Formula, Space group, Theory, Result
Al2SbTe4, P4/nnc, r²SCAN+rVV10, Vzz at the Sb nucleus -23.9 ×10²¹ V/m²; asymmetry parameter of the electric field gradient at Sb 0.00; Sb quadrupolar coupling constant CQ (absolute value) 314 MHz; highest nuclear quadrupole resonance frequency of antimony 94.2 MHz; Vzz at the Te nucleus -12.8 ×10²¹ V/m²; asymmetry parameter of the electric field gradient at Te 0.40
CuZn3Zr3, Imm2, r²SCAN, Vzz at the Cu nucleus 6.05 ×10²¹ V/m²; asymmetry parameter of the electric field gradient at Cu 0.04; Cu quadrupolar coupling constant CQ (absolute value) 32.2 MHz; highest nuclear quadrupole resonance frequency of copper 16.1 MHz
Co2In9Sr, P6/mmm, r²SCAN, Vzz at the Sr nucleus -1.12 ×10²¹ V/m²; asymmetry parameter of the electric field gradient at Sr 0.00; Sr quadrupolar coupling constant CQ (absolute value) 8.25 MHz; highest nuclear quadrupole resonance frequency of strontium 1.38 MHz; Vzz at the Co nucleus -1.60 ×10²¹ V/m²; asymmetry parameter of the electric field gradient at Co 0.00
MgRu5Si2Zr2, P4/mbm, r²SCAN, Vzz at the Mg nucleus -0.01 ×10²¹ V/m²; Vzz at the Zr nucleus -4.82 ×10²¹ V/m²; asymmetry parameter of the electric field gradient at Zr 0.92; Zr quadrupolar coupling constant CQ (absolute value) 20.5 MHz; highest nuclear quadrupole resonance frequency of zirconium 5.50 MHz; Vzz at the Si nucleus 1.07 ×10²¹ V/m²
ClCs2I5Pu, Cm, r²SCAN+U, Vzz at the Cl nucleus 3.97 ×10²¹ V/m²; asymmetry parameter of the electric field gradient at Cl 0.03; Cl quadrupolar coupling constant CQ (absolute value) 7.85 MHz; highest nuclear quadrupole resonance frequency of chlorine 3.93 MHz
BaPd4Sn2, I4/mcm, r²SCAN, Vzz at the Ba nucleus 18.8 ×10²¹ V/m²; asymmetry parameter of the electric field gradient at Ba 0.00; Ba quadrupolar coupling constant CQ (absolute value) 107 MHz; highest nuclear quadrupole resonance frequency of barium 53.6 MHz; Vzz at the Pd nucleus 5.58 ×10²¹ V/m²; asymmetry parameter of the electric field gradient at Pd 1
Ag3CaGa2, Cmmm, r²SCAN, Vzz at the Ca nucleus 1.94 ×10²¹ V/m²; asymmetry parameter of the electric field gradient at Ca 0.06; Ca quadrupolar coupling constant CQ (absolute value) 1.91 MHz; highest nuclear quadrupole resonance frequency of calcium 0.409 MHz; Vzz at the Ga nucleus -3.14 ×10²¹ V/m²; asymmetry parameter of the electric field gradient at Ga 0.21
Ti12Ga3Sn, Pmmm, r²SCAN, Vzz at the Sn nucleus 2.10 ×10²¹ V/m²; asymmetry parameter of the electric field gradient at Sn 0.10
CoLa6Pt2Rh, R3, r²SCAN, Vzz at the Co nucleus -1.09 ×10²¹ V/m²; asymmetry parameter of the electric field gradient at Co 0.00; Co quadrupolar coupling constant CQ (absolute value) 11.0 MHz; highest nuclear quadrupole resonance frequency of cobalt 2.36 MHz; Vzz at the Rh nucleus -4.02 ×10²¹ V/m²; asymmetry parameter of the electric field gradient at Rh 0.00
Ba2YbReO6, Fm-3m, r²SCAN, Vzz at the Ba nucleus 1.57 ×10²¹ V/m²; asymmetry parameter of the electric field gradient at Ba 0.01; Ba quadrupolar coupling constant CQ (absolute value) 8.96 MHz; highest nuclear quadrupole resonance frequency of barium 4.48 MHz; Vzz at the O nucleus 3.24 ×10²¹ V/m²; asymmetry parameter of the electric field gradient at O 0.00
KLiMnS2, I-4m2, r²SCAN, Vzz at the K nucleus -0.08 ×10²¹ V/m²; asymmetry parameter of the electric field gradient at K 0.04; K quadrupolar coupling constant CQ (absolute value) 0.116 MHz; highest nuclear quadrupole resonance frequency of potassium 0.058 MHz; Vzz at the Li nucleus -0.007 ×10²¹ V/m²; asymmetry parameter of the electric field gradient at Li 0.02
Fr2O7SrTa2, I4/mmm, r²SCAN, Vzz at the Ta nucleus -25.3 ×10²¹ V/m²; asymmetry parameter of the electric field gradient at Ta 0.00; Ta quadrupolar coupling constant CQ (absolute value) 1938 MHz; highest nuclear quadrupole resonance frequency of tantalum 415 MHz